First-principles data

With r²SCAN, we obtain for hexagonal Ir3Hf5 (P63/mcm, #193) a mean Bader effective charge QB of Hf of 1.45 e and a mean Bader effective charge QB of Ir of -2.42 e. With r²SCAN, we obtain for ScHfB4 (P6/mmm) a mean Bader effective charge QB of Sc of 1.56 e, a mean Bader effective charge QB of Hf of 1.73 e and a mean Bader effective charge QB of B of -0.82 e.